Simulation summary

compound & method & equilibrium contact angle [deg] & film–substrate separation [Å] \\
\hline
Cu (001)/rock salt-structured TaN (001) stack & r2SCAN+rVV10 & 77.1 & 2.27 \\